First-principles data

hexagonal VP(10-10) grown on zinc-blende ZnTe(100); r2SCAN+rVV10; shortest distance across 2.39 Å; interface dipole -0.579 eV
cubic MgAl2O4(100) grown on orthorhombic InGaN2(100) [wurtzite (11-20)]; r2SCAN+rVV10; shortest distance across 1.87 Å; interface dipole 0.179 eV
Fm-3m Ir(110) on R-3m YOF(0001), fit 2; r2SCAN+rVV10; shortest distance across 2.30 Å; interface dipole 1.07 eV
Fm-3m CoSi2(111) on Imma Zn2SnO4(001) [spinel (100)]; r2SCAN+rVV10; shortest distance across 1.64 Å; interface dipole 0.951 eV
cubic RuAl(110) grown on chalcopyrite-type CuPN2(110); r2SCAN+rVV10; shortest distance across 1.90 Å; interface dipole -0.44 eV
tetragonal V3B2(100) grown on trigonal Te(10-10); r2SCAN+rVV10; shortest distance across 2.21 Å; interface dipole -0.884 eV
hexagonal PdTe(0001) grown on rhombohedral NiTiO3(0001); r2SCAN+rVV10; shortest distance across 2.22 Å; interface dipole 0.12 eV
hexagonal Cr2AlC(0001) grown on rhombohedral Sb2TeSe2(0001); r2SCAN+rVV10; shortest distance across 2.57 Å
P63/mmc Mg(10-10) on I4/mmm Ca4P2O(001); r2SCAN+rVV10; shortest distance across 2.57 Å; interface dipole 1.30 eV
P4/mmm CoPt(001) on I41/a SrWO4(001); r2SCAN+rVV10; shortest distance across 1.94 Å; interface dipole 0.433 eV
hcp Er(10-10) grown on zircon-type HfSiO4(101); r2SCAN+rVV10; shortest distance across 2.22 Å; interface dipole 1.23 eV
orthorhombic Cu2GeTe3(010) grown on tetragonal TeO2(101); r2SCAN+rVV10; shortest distance across 1.96 Å; interface dipole 0.17 eV